Computed values

According to r²SCAN+rVV10, Ta4MoS8 (P-3m1) has a spin polarization at EF of -34 %.